First-principles data

With strained cells' stresses (r2SCAN+rVV10), we obtain for AgCuCdSiTe4 (#82) a P-wave modulus (AMSET input) of 77 GPa.
Calculations on CdZn4Se4S (#44) with strained cells' stresses (r2SCAN) yield a P-wave modulus (AMSET input) of 100 GPa.